carbon in hexagonal close-packed cobalt at 500 K / r²SCAN / GB segregation free energy: -0.443 eV / segregation energy at the most favorable site: -0.658 eV / solute misfit volume: 7.041 Å^3
Cu(Cl) alloy at 600 K / r²SCAN / GB segregation free energy: -1.08 eV / segregation energy at the most favorable site: -1.34 eV / solute misfit volume: 8.57 Å^3